PtN2Se2 (C2/m) by r²SCAN+rVV10 => phonon entropy Sph(50 K) 29.0 J/(mol K), phonon entropy Sph(100 K) 74.5 J/(mol K), phonon entropy Sph(200 K) 141.0 J/(mol K), phonon entropy Sph(298 K) 185.0 J/(mol K), phonon entropy Sph(600 K) 264.5 J/(mol K), phonon entropy Sph(1000 K) 324.5 J/(mol K)
ZnNi8Ge2 (Immm) by r²SCAN => formation energy relative to the convex hull 65 meV atom⁻¹, cohesive energy 4.38 eV per atom, electronic density of states at the Fermi level N(EF) 0.62 per eV per atom, γ_band 15.9 mJ/(mol K²), crystal density 8.92 g/cm3
VZrSe4 (P21) by PBEsol+DMFT => electronic specific heat coefficient Cel/T 40.668 mJ/(mol K²)
Al3Ir2Sr2 (C2/m) by r²SCAN => formation energy relative to the convex hull 21 meV atom⁻¹, cohesive energy 4.78 eV per atom, electronic density of states at the Fermi level N(EF) 0.51 per eV per atom, γ_band 8.40 mJ/(mol K²), crystal density 6.97 g/cm3, ΔHf (incl. SOC) -0.676 eV per atom
CoCsS2 (Immm) by PBEsol+DMFT => electronic specific heat coefficient Cel/T 22.940 mJ/(mol K²)
NiTa2Se5 (Cmcm) by r²SCAN+rVV10 => formation energy relative to the convex hull 0.0 meV atom⁻¹, cohesive energy 5.22 eV per atom, electronic density of states at the Fermi level N(EF) 0.18 per eV per atom, γ_band 3.44 mJ/(mol K²), crystal density 7.65 g/cm3, ΔHf (incl. SOC) -0.831 eV per atom
AuPdZrSc (Pmm2) by r²SCAN => formation energy relative to the convex hull 54 meV atom⁻¹, cohesive energy 5.03 eV per atom, electronic density of states at the Fermi level N(EF) 0.73 per eV per atom, γ_band 6.84 mJ/(mol K²), crystal density 9.66 g/cm3, ΔHf (incl. SOC) -0.734 eV per atom
BaLaGe (P4/nmm) by r²SCAN => formation energy relative to the convex hull 67 meV atom⁻¹, cohesive energy 3.94 eV per atom, electronic density of states at the Fermi level N(EF) 0.38 per eV per atom, γ_band 2.73 mJ/(mol K²), crystal density 5.46 g/cm3
Sn2PtRuNb2 (I-42d) by r²SCAN => Cv (T = 50 K) 37.8 J/(mol K), Cv (T = 100 K) 93.6 J/(mol K), Cv (T = 200 K) 131.4 J/(mol K), Cv (T = 298 K) 141.0 J/(mol K), Cv (T = 600 K) 147.6 J/(mol K), Cv (T = 1000 K) 148.8 J/(mol K)
Y5PdIn2 (Pbam) by r²SCAN => formation energy relative to the convex hull 40 meV atom⁻¹, cohesive energy 4.26 eV per atom, electronic density of states at the Fermi level N(EF) 0.72 per eV per atom, γ_band 13.68 mJ/(mol K²), crystal density 5.90 g/cm3
ZnS2 (Pa-3) by r²SCAN, harmonic => ratio of the frequencies just above and just below the lowest phonon gap in r2SCAN (1 for a gapless spectrum) 1.82, r2SCAN zero-point vibrational energy 39.8 meV atom⁻¹, r2SCAN vibrational entropy at 298 K 88.2 J/(mol K)
PdCo4Hf5 (P4/mmm) by r²SCAN => formation energy relative to the convex hull 22 meV atom⁻¹, cohesive energy 5.93 eV per atom, electronic density of states at the Fermi level N(EF) 0.56 per eV per atom, γ_band 13.1 mJ/(mol K²), crystal density 12.52 g/cm3, ΔHf (incl. SOC) -0.453 eV per atom
Al6Zn2Co (P-62m) by PBEsol+DMFT => electronic specific heat coefficient Cel/T 9.216 mJ/(mol K²)
Al2Sc4O (I4/mmm) by r²SCAN, harmonic => ratio of the frequencies just above and just below the lowest phonon gap in r2SCAN (1 for a gapless spectrum) 1.27, r2SCAN zero-point vibrational energy 44.5 meV atom⁻¹, r2SCAN vibrational entropy at 298 K 177.1 J/(mol K)
WVHf (Imma) by PBEsol+DMFT at 600 K with a fixed double counting => smaller of the magnetic-ion shares of the valence and conduction band edge states in DMFT, taken as 0 when no gap exists or a wide band sets it 0.00 %, electronic heat capacity coefficient by DMFT 11.85 mJ/(mol K²)
Sc5S6 (C2/m) by r²SCAN, harmonic => ratio of the frequencies just above and just below the lowest phonon gap in r2SCAN (1 for a gapless spectrum) 1.06, r2SCAN zero-point vibrational energy 43.3 meV atom⁻¹, r2SCAN vibrational entropy at 298 K 276 J/(mol K)
AuNi9Nb2 (P4/mmm) by r²SCAN => formation energy relative to the convex hull 53 meV atom⁻¹, cohesive energy 5.00 eV per atom, electronic density of states at the Fermi level N(EF) 0.27 per eV per atom, γ_band 7.6 mJ/(mol K²), crystal density 10.41 g/cm3, ΔHf (incl. SOC) -0.159 eV per atom
AlNiV2 (P4/mmm) by r²SCAN => formation energy relative to the convex hull 72 meV atom⁻¹, cohesive energy 4.70 eV per atom, electronic density of states at the Fermi level N(EF) 1.00 per eV per atom, γ_band 9.44 mJ/(mol K²), crystal density 6.03 g/cm3
Ga4Mg4Sr (P42/nmc) by r²SCAN => formation energy relative to the convex hull 79 meV atom⁻¹, cohesive energy 2.46 eV per atom, electronic density of states at the Fermi level N(EF) 0.31 per eV per atom, γ_band 6.57 mJ/(mol K²), crystal density 3.76 g/cm3
ordered TiS1.5Te0.5 (P3m1), at 4 GPa by PBEsol+DMFT => electronic specific heat coefficient Cel/T 2.304 mJ/(mol K²)
β-CrHgO4 by r²SCAN => phonon entropy Sph(50 K) 25.2 J/(mol K), phonon entropy Sph(100 K) 59.4 J/(mol K), phonon entropy Sph(200 K) 114.6 J/(mol K), phonon entropy Sph(298 K) 156.6 J/(mol K), phonon entropy Sph(600 K) 244.2 J/(mol K), phonon entropy Sph(1000 K) 316.2 J/(mol K)
AgPd9V2 (P4/mmm) by r²SCAN => formation energy relative to the convex hull 5 meV atom⁻¹, cohesive energy 4.31 eV per atom, electronic density of states at the Fermi level N(EF) 0.95 per eV per atom, γ_band 26.9 mJ/(mol K²), crystal density 10.9 g/cm3
CsRu2P2 (I4/mmm) by PBEsol+DMFT => electronic specific heat coefficient Cel/T 5.980 mJ/(mol K²)
Ag6Ca2Sr (P6/mmm) by r²SCAN => formation energy relative to the convex hull 35 meV atom⁻¹, cohesive energy 2.82 eV per atom, electronic density of states at the Fermi level N(EF) 0.35 per eV per atom, γ_band 7.38 mJ/(mol K²), crystal density 6.16 g/cm3
NiCo4Pt3 (Pm) by PBEsol+DMFT => electronic specific heat coefficient Cel/T 149.44 mJ/(mol K²)
ZrNBr (Pmmn) by r²SCAN+rVV10 => phonon entropy Sph(50 K) 11.1 J/(mol K), phonon entropy Sph(100 K) 28.8 J/(mol K), phonon entropy Sph(200 K) 59.1 J/(mol K), phonon entropy Sph(298 K) 81.9 J/(mol K), phonon entropy Sph(600 K) 128.7 J/(mol K), phonon entropy Sph(1000 K) 165.3 J/(mol K)
Sc3Si5 (Fdd2) by r²SCAN => formation energy relative to the convex hull 31 meV atom⁻¹, cohesive energy 5.05 eV per atom, electronic density of states at the Fermi level N(EF) 0.34 per eV per atom, γ_band 6.32 mJ/(mol K²), crystal density 3.36 g/cm3
Co3Al (Fm-3m) by r²SCAN => formation energy relative to the convex hull 43 meV atom⁻¹, cohesive energy 4.67 eV per atom, electronic density of states at the Fermi level N(EF) 0.68 per eV per atom, γ_band 6.44 mJ/(mol K²), crystal density 7.48 g/cm3
RhYPO (P4/nmm) by PBEsol+DMFT => electronic specific heat coefficient Cel/T 6.884 mJ/(mol K²)
AuScSi (P63mc) by r²SCAN => formation energy relative to the convex hull 0.0 meV atom⁻¹, cohesive energy 4.84 eV per atom, electronic density of states at the Fermi level N(EF) 0.15 per eV per atom, γ_band 1.02 mJ/(mol K²), crystal density 8.40 g/cm3, ΔHf (incl. SOC) -0.834 eV per atom
Mg6SiO8 (Fm-3m) by r²SCAN, harmonic => ratio of the frequencies just above and just below the lowest phonon gap in r2SCAN (1 for a gapless spectrum) 1, r2SCAN zero-point vibrational energy 81.3 meV atom⁻¹, r2SCAN vibrational entropy at 298 K 186 J/(mol K)
NiZrGe (Pnma) by r²SCAN => phonon entropy Sph(50 K) 5.7 J/(mol K), phonon entropy Sph(100 K) 25.5 J/(mol K), phonon entropy Sph(200 K) 63.9 J/(mol K), phonon entropy Sph(298 K) 90.6 J/(mol K), phonon entropy Sph(600 K) 141.0 J/(mol K), phonon entropy Sph(1000 K) 178.8 J/(mol K)